Simulation summary

Within r2SCAN+rVV10, K3Ce3TiSe8 [R-3m] is found to have a computed E_CBM − E_VBM in the gapped spin channel of 1.50 eV. Within r2SCAN+rVV10, RuI2Br [Ama2] is found to have a computed E_CBM − E_VBM in the gapped spin channel of 0.94 eV.